Calculated properties

At the GFN1-xTB (tight binding) level, Ag2IBr (space group P4/mmm) shows a volume of the unit cell of 108.3 Å³ and a number of formula units Z of 1.

At the PBEsol+D3(BJ) level, monoclinic BaCO3 (space group P21/m) shows a unit cell volume of 148.6 Å³ and a number of atoms in the cell of 10.